Simulation summary

| Formula | Symmetry | Case | Theory | E_CBM − E_peak for the first O K-edge XANES peak (BSE) [eV] | O K-edge linear dichroism [Mb] |
|---|---|---|---|---|---|
| Pr₂TiO₅ | Pnma | element: O, site: O2 | BSE on r2SCAN | 1.1 | 1.92 |